| Formula | Symmetry | System | Theory | Remark | Result |
|---|---|---|---|---|---|
| rhombohedral Hf2W4Co6Si | #166 | double counting: fixed, bands: r2scan, kelvin: 600 | r2SCAN+DMFT at 600 K with a fixed double counting | - | magnetic-ion character at the poorer band edge in DMFT, set to 0 if gapless or if a wide band determines the gap 0.00 % |
| Mn2SiC | P63/mmc | double counting: fixed, bands: pbesol, kelvin: 600 | PBEsol+DMFT at 600 K with a fixed double counting | - | magnetic-ion character at the poorer band edge in DMFT, set to 0 if gapless or if a wide band determines the gap 0.00 % |
| rhombohedral V2Rh5Ga2Al | #166 | double counting: fixed, bands: r2scan, kelvin: 600 | r2SCAN+DMFT at 600 K with a fixed double counting | - | magnetic-ion character at the poorer band edge in DMFT, set to 0 if gapless or if a wide band determines the gap 0.00 % |
| tetragonal ScVN2 | #141 | double counting: following, bands: pbesol, kelvin: 300 | PBEsol+DMFT at 300 K | - | magnetic-ion character at the poorer band edge in DMFT, set to 0 if gapless or if a wide band determines the gap 0.00 % |
| orthorhombic Mg2HfV2O6 | #62 | double counting: following, bands: pbesol, kelvin: 600 | PBEsol+DMFT at 600 K | - | magnetic-ion character at the poorer band edge in DMFT, set to 0 if gapless or if a wide band determines the gap 41 % |
| MgFeSnO4 | P4122 | double counting: following, bands: pbesol, kelvin: 600 | PBEsol+DMFT at 600 K | - | magnetic-ion character at the poorer band edge in DMFT, set to 0 if gapless or if a wide band determines the gap 6 % |
| tetragonal Fe3Rh4Ga | #123 | - | r2SCAN+DMFT at 600 K with a fixed double counting | - | magnetic-ion character at the poorer band edge in DMFT, set to 0 if gapless or if a wide band determines the gap 0.00 %; DMFT average long-lived local moment per Fe atom 2.87 μB |
| MnSi2 | C2/m | - | PBEsol+DMFT at 600 K with a fixed double counting | - | magnetic-ion character at the poorer band edge in DMFT, set to 0 if gapless or if a wide band determines the gap 0.00 %; DMFT average long-lived local moment per Mn atom 0.00 μB |
| Co4Ni4Pd | I4/mmm | double counting: fixed, bands: r2scan, kelvin: 300 | r2SCAN+DMFT at 300 K with a fixed double counting | - | magnetic-ion character at the poorer band edge in DMFT, set to 0 if gapless or if a wide band determines the gap 0.00 % |
| orthorhombic LiNbFe2P2 | #51 | double counting: fixed, bands: r2scan, kelvin: 600 | r2SCAN+DMFT at 600 K with a fixed double counting | - | magnetic-ion character at the poorer band edge in DMFT, set to 0 if gapless or if a wide band determines the gap 0.00 % |
| Tl3PbNi4O14 | Pmma | - | r2SCAN+DMFT at 600 K | - | magnetic-ion character at the poorer band edge in DMFT, set to 0 if gapless or if a wide band determines the gap 0.00 % |
| CoZn | P4/nmm | - | r2SCAN+DMFT at 600 K with a fixed double counting | - | magnetic-ion character at the poorer band edge in DMFT, set to 0 if gapless or if a wide band determines the gap 0.00 % |
| cubic Pd3TiS4 | #223 | double counting: fixed, bands: pbesol, kelvin: 600 | PBEsol+DMFT at 600 K with a fixed double counting | - | magnetic-ion character at the poorer band edge in DMFT, set to 0 if gapless or if a wide band determines the gap 0.00 % |
| VPdSb2 | P-3m1 | double counting: fixed, bands: r2scan, kelvin: 600 | r2SCAN+DMFT at 600 K with a fixed double counting | - | magnetic-ion character at the poorer band edge in DMFT, set to 0 if gapless or if a wide band determines the gap 0.00 % |
| tetragonal CoPd6AuSe4S4 | #81 | double counting: fixed, bands: pbesol, kelvin: 600 | PBEsol+DMFT at 600 K with no U on the anions and a fixed double counting | - | magnetic-ion character at the poorer band edge in DMFT, set to 0 if gapless or if a wide band determines the gap 0.00 % |
| orthorhombic Nd3CoP2 | #62 | - | PBEsol+DMFT at 600 K with a fixed double counting | 4f levels left out | magnetic-ion character at the poorer band edge in DMFT, set to 0 if gapless or if a wide band determines the gap 0.00 % |
| tetragonal Fe4Co | #139 | - | PBEsol+DMFT at 600 K with a fixed double counting | - | magnetic-ion character at the poorer band edge in DMFT, set to 0 if gapless or if a wide band determines the gap 0.00 %; DMFT average long-lived local moment per Fe atom 1.98 μB |
| monoclinic WMn3B4 | #6 | double counting: fixed, kelvin: 600 | r2SCAN+DMFT at 600 K with a fixed double counting | - | magnetic-ion character at the poorer band edge in DMFT, set to 0 if gapless or if a wide band determines the gap 0.00 % |
| trigonal Nb3Fe8Zn | #156 | - | PBEsol+DMFT at 600 K with a fixed double counting | - | magnetic-ion character at the poorer band edge in DMFT, set to 0 if gapless or if a wide band determines the gap 0.00 % |
| fct iron platinum | - | double counting: fixed, kelvin: 600 | r2SCAN+DMFT at 600 K with a fixed double counting | - | magnetic-ion character at the poorer band edge in DMFT, set to 0 if gapless or if a wide band determines the gap 0.00 % |
| hexagonal NbC6 | #191 | double counting: fixed, bands: pbesol, kelvin: 600 | PBEsol+DMFT at 600 K with a fixed double counting | - | magnetic-ion character at the poorer band edge in DMFT, set to 0 if gapless or if a wide band determines the gap 0.00 % |
| Mg2VO4 | I41/amd | j: 0.1, double counting: following, bands: pbesol, kelvin: 600 | PBEsol+DMFT at 600 K with J = 0.1 eV | - | magnetic-ion character at the poorer band edge in DMFT, set to 0 if gapless or if a wide band determines the gap 79 % |
| orthorhombic KCaFeRu3P4 | #25 | double counting: fixed, bands: r2scan, kelvin: 600 | r2SCAN+DMFT at 600 K with a fixed double counting | - | magnetic-ion character at the poorer band edge in DMFT, set to 0 if gapless or if a wide band determines the gap 0.00 % |
| cubic ZnTi2Se4 | #227 | double counting: fixed, bands: pbesol, kelvin: 600 | PBEsol+DMFT at 600 K with a fixed double counting | - | magnetic-ion character at the poorer band edge in DMFT, set to 0 if gapless or if a wide band determines the gap 0.00 % |
| monoclinic HfV2O6 | #12 | - | PBEsol+DMFT at 600 K | - | magnetic-ion character at the poorer band edge in DMFT, set to 0 if gapless or if a wide band determines the gap 80 % |
| Cr2GaN MAX phase | - | double counting: fixed, bands: pbesol, kelvin: 600 | PBEsol+DMFT at 600 K with no U on the anions and a fixed double counting | - | magnetic-ion character at the poorer band edge in DMFT, set to 0 if gapless or if a wide band determines the gap 0.00 % |